Computed values

TaCoAs2(10-13) surface (space group P63/mmc), treated as non-magnetic / r2SCAN / specific surface energy 1.52 J m⁻²
Rb2PbHgO4 (space group C2) / r2SCAN / conduction-band effective mass 0.62 m0
Ca3Ge2P4 (space group P21/c), O-for-P substitution (O(P)), Wyckoff 4e, x = 0.0, y = 0.56, z = 0.75 / r²SCAN with HSE06 band edges / zero-phonon line for electron capture in charge state 0 0.96 eV / lattice reorganization energy λ (e⁻ capture, initial q = 0) 0.49 eV / mean phonon energy ħω for electron capture at q = 0 30 meV / HR factor S, lower limit (e⁻ capture, charge state 0) 16.3 / classical barrier for electron capture by multiphonon emission at a center of charge 0 0.11 eV / emission maximum assuming radiative electron capture by a center of charge 0 0.47 eV
NbNiGe(112) surface (space group Pnma), treated as non-magnetic / r2SCAN / specific surface energy 2.05 J m⁻²
Sc2Ir3Al9 (space group Cmcm) / r2SCAN / closest Ir–Al contact distance 2.50 Å / closest Sc–Al contact distance 2.97 Å
C10H12CdN2O8S2 (space group P21/c) / r²SCAN+rVV10 / formation energy per atom -0.54 eV/atom
HgHfS2 (space group P3m1) / r²SCAN+rVV10 / hole effective mass in the ab plane 0.58 m0 / hole eff. mass (c direction) 1.7 m0
Al4PAs3 (space group P3m1) / HSE06 / conduction-band effective mass 0.34 m0
Zr4S5Te3 (space group P3m1) / HSE06+D3(BJ) / electronic density of states near the Fermi level (within about 0.4 eV) 0.219 states/eV per atom
InP4N7 (space group Pmn21) / r2SCAN / closest P–N contact distance 1.58 Å / closest In–N contact distance 2.73 Å
BaAl2Te4 (space group P4/nbm), (100) surface, ending in 2 Te over BaAl2, from the bulk band edges / r²SCAN+rVV10 / surface EA 3.79 eV
CsLiCuP (space group R3m) / r2SCAN / formation energy per atom -0.46 eV/atom